DFT results

optB86b-vdW predicts that monoclinic Sn₃Se₂S₂ [C2/m] has a unit-cell volume (Z = 2) of 374.6 Å³.

DFT-PBEsol predicts that rhombohedral Mg₂CdCu₃O₆ [R32] has a unit cell volume (hexagonal axes) of 412.9 Å³, a number of formula units Z of 3 and a volume per atom of 11.47 Å³.

SevenNet-l3i5 (machine-learned potential) gives Y8Pd [P-62m] a volume of the unit cell (9 atoms) of 274.1 Å³.

DFT-r2SCAN predicts that monoclinic Nb₇C₆ [C2/m] has a cell volume V (78 atoms) of 942.2 Å³.

DFT-r2SCAN gives orthorhombic La₂CuAs₃O [Pnma] a volume of the conventional unit cell (28 atoms) of 596.7 Å³.

DFT-r2SCAN gives AgZrS2 [P63/mmc] a unit-cell volume (Z = 2) of 175.8 Å³ and a volume per atom of 21.97 Å³.

SevenNet-l3i5 (machine-learned potential) gives monoclinic HfTa₂C₃ [C2/m] a volume of the unit cell of 279.3 Å³ and a number of formula units Z of 4.

DFT-r2SCAN predicts that AgRhS2 [P21/m] has a unit-cell volume (8 atoms) of 154.6 Å³.

r²SCAN+rVV10 predicts that monoclinic CsLiSrBr₄ [P2₁/m] has a volume of the unit cell (Z = 2) of 463.8 Å³.

r²SCAN+rVV10 gives zinc blende tin carbide a volume of the unit cell (8 atoms) of 127.7 Å³.

DFT (LDA) gives cubic BeCd₃Te₄ [P4̄3m] a unit-cell volume of 236.7 Å³ and a number of formula units Z of 1.

r²SCAN-L predicts that LaAu2Zn2 [I4/mmm] has a unit cell volume of 211.4 Å³ and a number of formula units Z of 2.

DFT-r2SCAN gives cubic In₄Sb₃N [P4̄3m] a unit cell volume (Z = 1) of 233.4 Å³.

MS1 predicts that tetragonal TiNi₄S₄ [I4̄2m] has a unit cell volume (Z = 2) of 280.6 Å³.

vdW-DF3-opt1 gives NbMoPt4 [Pmmm] a unit cell volume (6 atoms) of 92.17 Å³ and a volume per atom of 15.36 Å³.

DFT-r2SCAN gives Mg3Pd6Ga2Bi [I4/mmm] a cell volume V of 797.3 Å³ and a number of atoms in the cell of 48.

DFT-PBEsol gives tetragonal Pt₂NCl [P4̄m2] a unit cell volume of 60.07 Å³, a number of atoms in the cell of 4 and a volume per atom of 15.02 Å³.

DFT-PBEsol gives tetragonal In₂AlSb₃ [I4̄m2] a volume of the conventional unit cell (12 atoms) of 397.9 Å³.

SCAN gives Pt [Fm-3m] a volume of the unit cell of 59.13 Å³ and a number of atoms in the cell of 4.

MACE-MPA-0 (machine-learned potential) gives trigonal MgLaNi₂P₂ [P3̄m1] a cell volume of 98.92 Å³ and a number of atoms in the cell of 6.

DFT-HSE06 gives monoclinic Zr₂Pd [C2/m] a cell volume V (Z = 2) of 119.8 Å³.

CHGNet 0.3.0 (machine-learned potential) predicts that wurtzite-derived orthorhombic zinc tin nitride [Pna2₁] has a unit-cell volume (16 atoms) of 222.6 Å³.

DFT-PBEsol gives NiCu [P-6m2] a unit cell volume (Z = 1) of 21.52 Å³.

optB86b-vdW gives hexagonal Pd₆CdGa [P6̄m2] a conventional cell volume (8 atoms) of 122.8 Å³.